With r²SCAN+U, we obtain for Co3NiBaO8 [#166] an electron effective mass for density of states calculations of 3.1 m_0, an effective density of states in the conduction band at 300 K of 1.4e+20 per cm³, an energy of the next same-spin conduction band above the lowest conduction band of 0.48 eV, an energy offset to the CBM of the other spin channel of 0.97 eV, a hole mass of 0.68 m_0 and a hole density-of-states effective mass of 1.0 m_0.